| Compound | Space group | Functional | T_c assuming an effective Coulomb repulsion μ* of 0.10 [K] | T_c assuming an effective Coulomb repulsion μ* of 0.16 [K] |
|---|---|---|---|---|
| Ti8ON4 | P-4m2 | DFT (r2SCAN) | 8.1 | 4.0 |
| Cu4Si | I4/m | DFT (r2SCAN) | 0.00 | 0.00 |
| Bi4InSe7 | P-3m1 | PBEsol+SOC | 20 | 17 |
| CuPdRhTi | Pmmm | DFT (r2SCAN) | 0.00 | 0.00 |
| AlNi3Mg2 | R-3m | DFT (r2SCAN) | 0.00 | 0.00 |
| Zr3O | P6_322 | DFT (r2SCAN) | 7.8 | 4.3 |